{"compound": "CaZn2Ge2", "space_group": "No. 12", "method": "r2SCAN", "zz component of the Ca electric-field-gradient tensor in its principal axis system [×10²¹ V/m²]": 0.70, "quadrupole asymmetry parameter for calcium": 0.52, "Ca NQCC (absolute value) [MHz]": 0.694, "highest pure quadrupole resonance frequency of calcium [MHz]": 0.145, "zz component of the Zn electric-field-gradient tensor in its principal axis system [×10²¹ V/m²]": 1.64, "quadrupole asymmetry parameter for zinc": 0.37}
{"compound": "V2SiC", "space_group": "No. 194", "method": "PBEsol+DMFT at 600 K with a fixed double counting, paramagnetic", "paramagnetic DMFT band gap [eV]": 0.0, "m*/m_band (DMFT)": 1.19, "Sommerfeld coefficient γ per formula unit from DMFT [mJ/(mol K²)]": 6.5, "maximum DMFT instantaneous local moment √⟨m_z²⟩ [Bohr magnetons]": 1.77, "largest persistent on-site moment along one axis in the paramagnetic DMFT solution [Bohr magnetons]": 0.10}
{"compound": "Pb2TiPoO6", "space_group": "No. 12", "method": "HSE06", "calculated smallest direct band-gap energy E_g,dir [eV]": 2.79, "bandgap calculated with spin–orbit coupling (SOC) [eV]": 2.09, "density [g/cm3]": 9.11, "ΔE vs. competing phases [meV/atom]": 107}
{"compound": "KTlGaAlSe4", "space_group": "No. 23", "method": "HSE06", "calculated smallest direct band-gap energy E_g,dir [eV]": 3.54, "density [g/cm3]": 5.09}
{"compound": "Y2N3", "space_group": "P-3m1", "method": "r2SCAN", "formation energy [eV/atom]": -0.60}
{"compound": "Ba3Ta2O3S4", "space_group": "No. 173", "method": "HSEsol", "calculated bandgap energy [eV]": 0.00}
{"compound": "ordered Sc0.5In0.5N", "space_group": "No. 156", "method": "r2SCAN", "a [Å]": 3.553, "unit cell dimension c [Å]": 5.492, "density [g/cm3]": 5.193, "mean nearest-neighbor separation [Å]": 2.123, "shortest bond length from In to its first coordination sphere [Å]": 2.158, "maximum first-shell In–neighbour separation r_max [Å]": 2.185}
{"compound": "Sr2Eu2SbAsO", "space_group": "No. 107", "method": "r²SCAN+rVV10", "zz component of the O electric-field-gradient tensor in its principal axis system [×10²¹ V/m²]": 3.09, "quadrupole asymmetry parameter for oxygen": 0.00, "O NQCC (absolute value) [MHz]": 1.91, "highest pure quadrupole resonance frequency of oxygen [MHz]": 0.573}
{"compound": "RbK2Cu3As2", "space_group": "No. 166", "method": "r2SCAN", "static relative permittivity": 10.7}
{"compound": "ordered CaAuGa0.5Al1.5", "space_group": "No. 8", "method": "r2SCAN", "unscreened Drude plasma energy [eV]": 4.50, "lowest of the three principal unscreened plasma energies [eV]": 3.97, "lowest plasmon energy [eV]": 13.38, "opaque-surface solar absorptance α_sol [%]": 42, "luminous transmittance of a 10 nm thick film [%]": 22, "hyperbolic bandwidth [eV]": 0.00}
{"compound": "monoclinic HfO2", "system": "Al substituting for Hf next to Ca substituting for Hf (AlHf–CaHf)", "method": "r2SCAN", "relative energy of the most stable configuration found at 4.54 Å separation (q = -3, closest pair set to zero) [eV]": 0.24}
{"compound": "ZnInGaO4", "space_group": "No. 63", "method": "r²SCAN with spin–orbit coupling", "undoped Seebeck coefficient at 900 K [μV K⁻¹]": -709}
{"compound": "TiNb3Mn8", "space_group": "No. 8", "method": "r2SCAN", "zz component of the Ti electric-field-gradient tensor in its principal axis system [×10²¹ V/m²]": -1.65, "quadrupole asymmetry parameter for titanium": 0.93, "Ti NQCC (absolute value) [MHz]": 9.83, "highest pure quadrupole resonance frequency of titanium [MHz]": 1.91}
{"compound": "P6/mmm YCu5(0001) on F-43m CdS(111)B, fit 2", "method": "r²SCAN+rVV10 with HSE06 band edges", "remark": "this method failed a lab check: a barrier's change between two metals on one substrate", "electron injection barrier [eV]": 0.0351, "hole injection barrier [eV]": 2.08}
{"compound": "YHf2N3", "space_group": "No. 71", "method": "r2SCAN", "formation energy [eV/atom]": -1.91}
{"compound": "Ba2BiInO6", "space_group": "No. 225", "system": "conduction electrons", "method": "HSE06 with spin–orbit coupling", "maximum S²σ/τ at 300 K [×10¹⁰ W/(m K² s)]": 1.6, "maximum S²σ/τ at 600 K [×10¹⁰ W/(m K² s)]": 4.3, "maximum S²σ/τ at 900 K [×10¹⁰ W/(m K² s)]": 7.8}